{"formula": "La2Rh4Ga3Al", "sg": "P-4m2", "xc": "r²SCAN", "interband ε2 (3 eV)": 13, "interband ε2 (5 eV)": 5.5}
{"formula": "cubic nickel diselenide", "xc": "r²SCAN", "mean electron mass [m_e]": 1.80}